Computed values

SevenNet-l3i5 (machine-learned potential) gives AgAu3Bi4Sr4 (space group P-43m, cubic) a conventional cell volume (12 atoms) of 371.5 Å³ and a volume per atom of 30.96 Å³.
DFT (PBEsol) gives AuSbSn (space group P-43m, cubic) a conventional cell volume of 303.4 Å³ and a number of atoms in the cell of 12.
PET-MAD-S 1.6 (machine-learned potential) predicts that Pt5In (space group C2/m) has a conventional cell volume (Z = 2) of 191.7 Å³.
rev-vdW-DF2 predicts that ClSbTe (space group P63mc, hexagonal) has a conventional cell volume (Z = 2) of 187.0 Å³.
SCAN gives Al5TaTi2 (space group Pmmm, orthorhombic) a conventional cell volume of 126.2 Å³ and a number of atoms in the cell of 8.
SCAN+rVV10 predicts that AgO (space group P42/mmc) has a conventional cell volume of 57.01 Å³, a number of formula units Z of 2 and a volume per atom of 14.25 Å³.
rVV10 predicts that CsCl-type LaAg (space group Pm-3m) has a conventional cell volume (Z = 1) of 56.90 Å³.
r²SCAN+rVV10 gives Dy3Li4Te8Tm (space group R-3m, rhombohedral) a conventional cell volume (hexagonal axes, Z = 3) of 1349 Å³.
r2SCAN meta-GGA gives CaCdHf2O6 (space group R3) a conventional cell volume (hexagonal axes, Z = 3) of 399.3 Å³ and a volume per atom of 13.31 Å³.
r²SCANh predicts that gamma-CuI (space group F-43m) has a conventional cell volume (8 atoms) of 220.3 Å³.
r²SCAN+rVV10 gives As4BrPr3Sr2 (space group R-3m, rhombohedral) a conventional cell volume (hexagonal axes, Z = 3) of 886.2 Å³.
PET-OMat-S (machine-learned potential) predicts that Li2AgGe (space group Fm-3m) has a conventional cell volume of 245.0 Å³ and a number of formula units Z of 4.
r2SCAN meta-GGA predicts that LaThB4C4 (space group P4/m) has a conventional cell volume (10 atoms) of 113.5 Å³.
r²SCAN+rVV10 predicts that GeS6W2 (space group Pm, monoclinic) has a conventional cell volume of 1078 Å³, a number of formula units Z of 6 and a volume per atom of 19.97 Å³.
DFT (PBE) predicts that sphalerite zinc telluride has a conventional cell volume (Z = 4) of 236.1 Å³ and a volume per atom of 29.51 Å³.
PET-OMat-S (machine-learned potential) gives HfTi2Zn3 (space group P4/mmm, tetragonal) a conventional cell volume of 98.25 Å³, a number of atoms in the cell of 6 and a volume per atom of 16.37 Å³.
r²SCAN+U predicts that Li4MnHfO6 (space group C2) has a conventional cell volume (Z = 2) of 221.3 Å³.
r2SCAN meta-GGA predicts that O12PuY6 (space group R-3, rhombohedral) has a conventional cell volume (hexagonal axes) of 796.9 Å³ and a number of atoms in the cell of 57.
r2SCAN meta-GGA predicts that BP5 (space group Amm2, orthorhombic) has a conventional cell volume of 208.7 Å³ and a number of atoms in the cell of 12.
r2SCAN meta-GGA predicts that GaLaSeTe (space group Pm, monoclinic) has a conventional cell volume of 330.0 Å³ and a number of atoms in the cell of 12.
rVV10 gives Se2Te4Ti2Zr (space group P3m1, trigonal) a conventional cell volume of 252.8 Å³, a number of atoms in the cell of 9 and a volume per atom of 28.09 Å³.
MS2 gives AuCdCsS2 (space group Cmme, orthorhombic) a conventional cell volume of 564.0 Å³ and a number of atoms in the cell of 20.
r2SCAN meta-GGA predicts that Ag5Cu3 (space group P4/mmm, tetragonal) (remark: doubtful: two programs disagree under PBEsol) has a conventional cell volume of 121.0 Å³ and a number of formula units Z of 1.
DFT (PBEsol) gives CdZn3S4 (space group R3m) a conventional cell volume (hexagonal axes) of 491.9 Å³, a number of formula units Z of 3 and a volume per atom of 20.49 Å³.